DFT results

Calculations on Sc2Ir6C in Fm-3m with r²SCAN yield an energy above the convex hull of 0.0 meV/atom, an E_coh per atom of 7.15 eV atom⁻¹, a Fermi-level density of states of 0.32 per eV per atom, a γ_band of 6.75 mJ/(mol K²), a crystal density of 16.39 g/cm³ and a ΔH_f (incl. SOC) of -0.630 eV atom⁻¹.
Calculations on Au2 Ca8 Rh1 in C2/m with r²SCAN yield an energy above the convex hull of 59 meV/atom, an E_coh per atom of 3.05 eV atom⁻¹, a Fermi-level density of states of 0.71 per eV per atom, a γ_band of 18.5 mJ/(mol K²), a crystal density of 3.77 g/cm³ and a ΔH_f (incl. SOC) of -0.422 eV atom⁻¹.
With r²SCAN, we obtain for Cu1 Eu1 O1 Te1 in P4/nmm an energy above the convex hull of 0.0 meV/atom, an E_coh per atom of 4.54 eV atom⁻¹, a Fermi-level density of states of 0.94 per eV per atom, a γ_band of 8.92 mJ/(mol K²), a crystal density of 7.37 g/cm³ and a ΔH_f (incl. SOC) of -1.752 eV atom⁻¹.
With r²SCAN, we obtain for Cu4 Ga2 Sc1 Zr1 in P-6m2 an energy above the convex hull of 22 meV/atom, an E_coh per atom of 4.26 eV atom⁻¹, a Fermi-level density of states of 0.35 per eV per atom, a γ_band of 6.64 mJ/(mol K²) and a crystal density of 7.27 g/cm³.
With r²SCAN, we obtain for La2Sc2Si2O in I4/mmm an energy above the convex hull of 0.0 meV/atom, an E_coh per atom of 5.58 eV atom⁻¹, a Fermi-level density of states of 0.41 per eV per atom, a γ_band of 6.86 mJ/(mol K²) and a crystal density of 4.82 g/cm³.
Calculations on PtRh5Se8 in F-43m with r²SCAN yield an energy above the convex hull of 47 meV/atom, an E_coh per atom of 4.24 eV atom⁻¹, a Fermi-level density of states of 0.64 per eV per atom, a γ_band of 21.3 mJ/(mol K²), a crystal density of 8.06 g/cm³ and a ΔH_f (incl. SOC) of -0.437 eV atom⁻¹.
With r²SCAN, we obtain for Rh3 Sr1 Zn2 in P6/mmm an energy above the convex hull of 16 meV/atom, an E_coh per atom of 3.90 eV atom⁻¹, a Fermi-level density of states of 0.81 per eV per atom, a γ_band of 11.40 mJ/(mol K²) and a crystal density of 8.39 g/cm³.
Calculations on Mn1 Nb1 Se4 in P2/m with r²SCAN+rVV10 yield an energy above the convex hull of 58 meV/atom, an E_coh per atom of 4.30 eV atom⁻¹, a Fermi-level density of states of 0.35 per eV per atom, a γ_band of 4.98 mJ/(mol K²) and a crystal density of 5.74 g/cm³.